Task: estimate the r2SCAN result for Y2ZnSn [P21/m].
Answer: width of the magnon spectrum 247 meV

Task: estimate the r2SCAN result for cubic Sc4Ru7As6 [Im-3m].
Answer: width of the magnon spectrum 111 meV

Q: What does r2SCAN+rVV10 give for orthorhombic C6H4Cl2N2Ni [Pnma]?
A: The width of the magnon spectrum is 30 meV.